DFT results

GaHTe in Cmc21 by r2SCAN with spin-orbit coupling → r2SCAN spin splitting at the valence band maximum 4 meV, Rashba spin-orbit coupling strength at the top of the valence band in r2SCAN 0.06 eV Å, uniaxial share of the spin texture around the valence band maximum, calculated with r2SCAN 52 %, overall uniaxial spin fraction at the valence band maximum in r²SCAN 52 %, r2SCAN spin splitting at the conduction band minimum 22 meV
Li2LaSbS4 in C2 by r2SCAN with spin-orbit coupling → r2SCAN spin splitting at the valence band maximum 25 meV, Rashba spin-orbit coupling strength at the top of the valence band in r2SCAN 0.61 eV Å, uniaxial share of the spin texture around the valence band maximum, calculated with r2SCAN 86 %, overall uniaxial spin fraction at the valence band maximum in r²SCAN 86 %, r2SCAN spin splitting at the conduction band minimum 93 meV
K2Na2Zn2PbGe in Pmmn by r2SCAN with spin-orbit coupling → r2SCAN spin splitting at the valence band maximum 0.000 meV, Rashba spin-orbit coupling strength at the top of the valence band in r2SCAN 0.00 eV Å, r2SCAN spin splitting at the conduction band minimum 0.000 meV, CBM Rashba splitting parameter calculated with r²SCAN 0.00 eV Å, valley splitting at the valence band maximum (r2SCAN) 0.000 meV
RbScSe2 (rubidium scandium selenide) in R-3m by r2SCAN with spin-orbit coupling → r2SCAN spin splitting at the valence band maximum 0.000 meV, Rashba spin-orbit coupling strength at the top of the valence band in r2SCAN 0.00 eV Å, r2SCAN spin splitting at the conduction band minimum 0.000 meV, CBM Rashba splitting parameter calculated with r²SCAN 0.00 eV Å, valley splitting at the valence band maximum (r2SCAN) 0.000 meV
NaSrSb (sodium strontium antimonide) in P-62m by r2SCAN with spin-orbit coupling → r2SCAN spin splitting at the valence band maximum 0.000 meV, Rashba spin-orbit coupling strength at the top of the valence band in r2SCAN 0.00 eV Å, r2SCAN spin splitting at the conduction band minimum 0.000 meV, CBM Rashba splitting parameter calculated with r²SCAN 0.00 eV Å, valley splitting at the valence band maximum (r2SCAN) 0.000 meV